First-principles data

LaP<sub>3</sub>O<sub>9</sub>·3H<sub>2</sub>O [No. 174] was studied in r²SCAN, where its distance to the next conduction band equals 0.00 eV, its hole mass equals 16 m_e, its hole density of states mass equals 20 m_e, its effective density of valence states at 300 K equals 2.3e+21 per cm³ and its distance to the next valence band equals 0.08 eV.
Within r²SCAN, Bi<sub>6</sub>PuO<sub>12</sub> [No. 148] is found to have a distance to the next conduction band of 0.00 eV and a distance to the next valence band of 1.01 eV.